* RbYO$_2$ [P6$_3$/mmc]: r²SCAN+rVV10 total spin moment per formula unit 0.00 μB
* Y$_4$C$_7$ [P2$_1$/c]: r2SCAN meta-GGA total spin moment per formula unit 0.00 μB
* Co$_3$Ni$_2$Pt$_3$Cu [C2]: r2SCAN meta-GGA total spin moment per formula unit 8.57 μB
* Ca2 I6 Na1 Rb1 [C2/m, monoclinic]: r²SCAN+rVV10 total spin moment per formula unit 0.00 μB
* V2MoO7 [P21]: HSE06+D3 total spin moment per formula unit 1.0 μB
* Mn$_4$AlSnGe [P6/mmm]: r2SCAN meta-GGA total spin moment per formula unit 0.00 μB
* Rh$_2$CuPb [Fm$\bar{3}$m]: r2SCAN meta-GGA total spin moment per formula unit 0.00 μB
* FeSnAl [I4mm]: DFT (PBEsol) (remark: other calculations of this phase find no net moment) total spin moment per formula unit 1.00 μB
* VCd$_{12}$ [Im$\bar{3}$]: DFT (PBEsol) (remark: another spin order may be lower) total spin moment per formula unit 2.64 μB
* KPrS$_2$ [R$\bar{3}$m]: DFT (PBEsol) (remark: other calculations of this phase find no net moment) total spin moment per formula unit 2.0 μB
* Ta2VRu [Fm-3m]: r2SCAN meta-GGA total spin moment per formula unit 0.82 μB
* BaLaFeRuO$_6$ [P$\bar{4}$2$_1$m]: mBEEF (remark: another spin order may be lower) total spin moment per formula unit 6.64 μB